Calculated properties

## Mg3In13 [No. 38]
r2SCAN results
number of electrons in occupied 5s states per In atom: 1.3
occupied In 5s band center relative to the Fermi level: -4.72 eV
number of electrons in occupied 5p states per In atom: 2.0
occupied In 5p band center relative to the Fermi level: -3.47 eV

## TaW3S5Te3 [No. 6]
r2SCAN results
DOS near E_F (about ±0.4 eV): 0.370 states/eV per atom

## C10H5ClO3 [No. 2]
r2SCAN+rVV10 results
hole effective mass along [110]: 2.7 m0

## bixbyite In2O3 [Ia-3], P on In's site, site 24d at 0.28 0 0.25
r2SCAN with HSE06 band edges results
remark: further charges may be stable
transition level ε(+2/+1) measured from the VBM: 2.50 eV
transition level ε(+2/+1) measured down from the CBM: 0.10 eV
transition level ε(+1/0) measured down from the CBM: 0.03 eV

## Ba2CePaSb4 [No. 10]
r2SCAN+rVV10 results
energy above hull (E_hull): 3 meV atom⁻¹
cohesion energy: 4.50 eV atom⁻¹
mass density: 6.40 g/cm^3
ΔH_f (incl. SOC): -1.157 eV atom⁻¹

## Cu2Mn(PO4)2 [No. 1]
r2SCAN+U results
number of electrons in occupied 2p states per O atom: 5.1
normalized first moment of the occupied O 2p projected density of states about the VBM: -4.14 eV

## C6Al2Cl10N2S4 [P-1], -2% uniaxial strain along [001]
LDA results
remark: doubtful
directionally averaged hole effective mass (harmonic mean): 2.416 m0

## CaGeN2 [No. 122]
r2SCAN results
number of electrons in occupied 4s states per Ge atom: 1.0
normalized first moment of the occupied Ge 4s projected density of states about the VBM: -10.41 eV
number of electrons in occupied 4p states per Ge atom: 1.3
normalized first moment of the occupied Ge 4p projected density of states about the VBM: -3.88 eV
number of electrons in occupied 2p states per N atom: 4.5
normalized first moment of the occupied N 2p projected density of states about the VBM: -2.24 eV

## Zn3Al2S6 [No. 146]
r2SCAN results
energy above hull (E_hull): 25 meV atom⁻¹
cohesion energy: 3.76 eV atom⁻¹
mass density: 3.22 g/cm^3

## CePdGa [No. 62]
r2SCAN results
Fermi-level density of states: 0.66 per eV per atom

## Y3In3TiTe8 [No. 166]
r2SCAN+rVV10 results
E_form: -1.05 eV atom⁻¹

## amorphous Si66Ti25Sr9 oxide
r2SCAN+rVV10 results
remark: a learned potential made the glass
harmonic lattice specific heat C_V at 500 K: 0.857 J g⁻¹ K⁻¹
harmonic lattice specific heat C_V at 600 K: 0.906 J g⁻¹ K⁻¹

## Pb8Zr5Ti3O24 [No. 6]
G0W0 with spin-orbit coupling results
calculated electronic band gap: 3.77 eV

## MnCoIr6 [No. 123]
r2SCAN results
manganese 3d density of states at the Fermi energy per eV per manganese atom: 0.55
cobalt 3d density of states at the Fermi energy per eV per cobalt atom: 0.77
iridium 5d density of states at the Fermi energy per eV per iridium atom: 0.80

## Sr2UP3 [No. 12]
r2SCAN+rVV10 results
mean Bader charge on strontium atoms: 1.43 e
mean Bader charge on uranium atoms: 1.86 e
mean Bader charge on phosphorus atoms: -1.57 e

## W3Co3C [No. 227]
r2SCAN results
Fermi-level density of states: 0.75 per eV per atom

## SrRh4Bi12 [No. 204]
r2SCAN+rVV10 results
nearest-neighbour Rh–Bi distance: 2.72 angstrom
nearest-neighbour Sr–Bi distance: 3.63 angstrom

## Cmcm ZrGe2(021) grown on Fm-3m Au(111)
r2SCAN+rVV10 results
work of separation: 2.04 J m⁻²
minimum interfacial distance: 2.47 angstrom
work function of ZrGe2 minus that of Au: -0.483 eV

## C24H24N10O2Pd [P-1]
r2SCAN+rVV10 results
mean Bader charge on palladium atoms: 0.83 e
mean Bader charge on carbon atoms: 0.38 e
mean Bader charge on oxygen atoms: -1.27 e
mean Bader charge on nitrogen atoms: -1.30 e
mean Bader charge on hydrogen atoms: 0.23 e

## Ti6CCl12 [P1]
r2SCAN+U results
nearest-neighbour Ti–C distance: 2.11 angstrom
nearest-neighbour Ti–Cl distance: 2.37 angstrom

## Y2CdGa3Ge [No. 164]
r2SCAN results
volume: 21.6 Å^3/atom

## ZrNi9Al2 [P4/mmm]
r2SCAN results
shear modulus: 93.9 GPa
Young's modulus: 243 GPa
Poisson's ratio (μ): 0.29
mass density: 8.05 g/cm^3
incompressibility K: 197 GPa
A_U: 0.78

## CaPt2Zn [No. 166]
r2SCAN results
calcium 3d density of states at the Fermi energy per eV per calcium atom: 0.25
platinum 5d density of states at the Fermi energy per eV per platinum atom: 0.21
zinc 3d density of states at the Fermi energy per eV per zinc atom: 0.011

## Hf2N2S [No. 164], silicon atom occupying a nitrogen lattice site
r2SCAN with HSE06 band edges results
remark: further charges may be stable
transition level ε(+3/+2) measured from the VBM: 1.13 eV
transition level ε(+3/+2) measured down from the CBM: 0.63 eV
transition level ε(+2/+1) measured from the VBM: 1.17 eV
transition level ε(+2/+1) measured down from the CBM: 0.59 eV
transition level ε(+1/0) measured from the VBM: 1.44 eV
transition level ε(+1/0) measured down from the CBM: 0.33 eV